First-principles data

| Formula | Symmetry | Theory | Result |
|---|---|---|---|
| NbTa2Mo5 | I4/mmm | PET-OMAD-S (machine-learned potential) | volume of the unit cell 256.9 Å³; number of formula units Z 2 |
| LaPt3B | P6/mmm | GGA-PBEsol | volume of the unit cell (10 atoms) 164.0 Å³; volume per atom 16.40 Å³ |
| CuMg2InS4 | Pmn2_1 | r²SCAN | volume of the unit cell 351.7 Å³; number of formula units Z 2 |
| Ti3Sn2O10 | P-421m | r²SCAN+rVV10 | volume of the unit cell 330.3 Å³; number of formula units Z 2 |
| Ca3RuFe2O9 | P-3m1 | r²SCAN | volume of the unit cell 165.8 Å³; number of formula units Z 1 |
| ordered Mg0.25Cd0.5Zn0.25Se | Amm2 | GGA-PBEsol | volume of the unit cell (16 atoms) 418.4 Å³ |
| CoPt2Pd | P4/mmm | HSE | volume of the unit cell (4 atoms) 58.27 Å³; volume per atom 14.57 Å³ |
| calcium dioxide | C2/c | DFT-LDA | volume of the unit cell 141.5 Å³; number of atoms in the cell 12 |
| LaReOsSi2 | I-4m2 | r²SCAN | volume of the unit cell (10 atoms) 182.0 Å³; volume per atom 18.20 Å³ |
| Y3Zn3Ga2 | Cmcm | r²SCAN | volume of the unit cell (Z = 4) 663.4 Å³; volume per atom 20.73 Å³ |
| AuAgCl6 | P312 | r²SCAN+SOC | volume of the unit cell 189.9 Å³; number of atoms in the cell 8; volume per atom 23.73 Å³ |
| Zn2InPN4 | Pmn2_1 | r²SCAN+rVV10 | volume of the unit cell 182.9 Å³; number of formula units Z 2; volume per atom 11.43 Å³ |
| Sc3Ag3Te2Se4 | C2/m | GGA-PBEsol | volume of the unit cell 534.6 Å³; number of atoms in the cell 24 |
| Mn2GeTe4 | I-42m | GGA-PBEsol | volume of the unit cell (Z = 2) 414.6 Å³ |
| CuSnBi | F-43m | r²SCAN | volume of the unit cell 291.4 Å³; number of formula units Z 4 |
| ThNi8BeSi4 | Cc | r²SCAN | volume of the unit cell 677.6 Å³; number of formula units Z 4 |